Simulation summary

compound, space group, case, functional, remark, result
monoclinic Al2 Ga1 O6 Sc1, P21/m, -, r²SCAN, -, crystal density 4.14 g/cc; formation energy with respect to competing phases 34 meV atom⁻¹; cohesive energy Ec 6.20 eV per atom
triclinic Cl1 Cu1 Gd1 O6 Se2, P-1, -, r²SCAN, -, shortest Se–O bond length 1.69 Å; shortest Cu–O bond length 1.92 Å; shortest Cu–Cl bond length 2.30 Å; shortest Gd–O bond length 2.32 Å
tetragonal Ga4 Hf1 Sb4 Sc3, I4mm, -, HSE06, -, cell volume per atom 22 Å³ per atom
orthorhombic cerium monosilicide, Pnma, +0.8% uniaxial strain along [010], PBEsol, -, electronic density of states near the Fermi level (within about 0.2 eV) 3.219 states/eV per atom; DOS spin polarization near EF 46.53 %; largest on-site spin moment 0.442 μ_B; energy relative to the unstrained structure 0.459 meV atom⁻¹; σ_uniaxial (tensile > 0) 0.707 GPa
monoclinic pentavanadium trisilicide, C2/m, -, r²SCAN, the magnetic order is undecided, maximum local magnetic moment 0.60 μ_B; μ_0M_s 0.00 T; absolute value of the spin polarization at EF 0.00 %; energy gain of the FM state over the most stable alternative spin configuration -3 meV per magnetic atom
Ti3Ta13Hg4, Pmm2, -, PBEsol, -, cell volume per atom 18 Å³ per atom
orthorhombic Al2 Mn1 O8 Te1, Cmmm, -, HSE06, -, max abs(m) in Mn atomic spheres 2.61 μ_B
tetragonal Mo4 V3 W1, P4/mmm, -, r²SCAN, -, average Bader volume per V atom 10.7 Å³; average Bader volume per W atom 17.1 Å³; average Bader volume per Mo atom 17.1 Å³
ThMgZn, P-62m, -, r²SCAN, -, free-carrier plasma frequency 1.85 eV; root mean square (RMS) electron velocity on the Fermi surface 2.63 ×10⁵ m/s; bulk resistivity × electron mean free path 41.8 ×10⁻¹⁶ Ω m²; smallest intraband plasma frequency 1.70 eV; plasma frequency along the direction where it is highest 2.12 eV; best-axis ρλ 34.2 ×10⁻¹⁶ Ω m²
Ba2Ta3WO12, R-3m, -, r2SCAN+U, -, bulk modulus B 102 GPa
CsSCN, Pnma, interstitial H, HSE06, -, (+1/0) donor level above the valence band 2.81 eV; (+1/0) donor level below the conduction band 2.64 eV; (0/-1) acceptor level above the valence band 2.89 eV; (0/-1) acceptor level below the conduction band 2.56 eV
monoclinic K3 Mo1 O7 P1, C2/m, at 300 K, r²SCAN, -, median MFP of heat-carrying phonons 5.5 nm; median group velocity of heat-carrying phonons 2.3 km/s; median phonon lifetime (heat-carrying modes) 2.3 ps
a-Bi0.35Al0.19Te0.46O1.73, -, -, r2SCAN+rVV10, a learned potential made the glass, "vibrational specific heat (harmonic, T = 500 K) 0.372 J g⁻¹ K⁻¹; vibrational specific heat (harmonic, T = 600 K) 0.383 J g⁻¹ K⁻¹"
Mg3Zn2S5, I-4m2, -, PBEsol, -, average high-frequency dielectric constant 4.826; directionally averaged long-wavelength refractive index 2.197
orthorhombic Co1 Ni3 P2, Ibam, -, r²SCAN, -, principal EFG component Vzz at the Co site 0.35 ×10²¹ V/m²; η of the EFG at Co 0.12; magnitude of CQ(Co) 3.54 MHz; frequency of the uppermost Co NQR line 0.757 MHz; principal EFG component Vzz at the P site -4.05 ×10²¹ V/m²; η of the EFG at P 0.12
cubic Ba1 Ga1 Pt1 (100), P213, "Pt-terminated, with BaGa beneath", r²SCAN, -, surface energy σ 0.8 J/m2